LaPd4In6 (I-42m) / r2SCAN meta-GGA / hull distance: 25 meV/atom / cohesive energy (E_coh): 3.78 eV atom⁻¹ / electronic density of states at the Fermi level N(EF): 0.33 per eV per atom / bare linear specific-heat coefficient γb: 8.5 mJ/(mol K²) / crystal density: 8.48 g cm⁻³
Ni₃Se₄O₁₀Cl₂ (C2/m, monoclinic) / r2SCAN+U / phonon contribution to the entropy (T = 50 K): 42 J/(mol K) / phonon contribution to the entropy (T = 100 K): 131 J/(mol K) / phonon contribution to the entropy (T = 200 K): 304 J/(mol K) / phonon contribution to the entropy (T = 298 K): 443 J/(mol K) / phonon contribution to the entropy (T = 600 K): 730 J/(mol K) / phonon contribution to the entropy (T = 1000 K): 961 J/(mol K)